DFT results

formula & space group & theory & remark & formation enthalpy [eV per atom] \\
\hline
D022 NbAl3 & I4/mmm & r2SCAN & - & -0.48 \\
rhombohedral Na$_2$LiWO$_3$F$_3$ & R3 & PBEsol & - & -2.54 \\
ScNi2Si3 & I4/mmm & r2SCAN & - & -0.68 \\
O′3-type Na$_3$Co$_2$SbO$_6$ & - & r2SCAN+U+rVV10 & - & -1.72 \\
Rh2FeGa & Cmcm & r2SCAN & - & -0.51 \\
hexagonal Ti$_4$ZnC$_2$S & P$\bar{6}$m2 & r2SCAN & - & -1.01 \\
orthorhombic TbPtSi & Pnma & r2SCAN & - & -1.29 \\
tetragonal Ta$_2$Ir$_2$Zn & P4/mbm & AM05 & doubtful: it includes the strain energy of another functional's geometry & -0.32 \\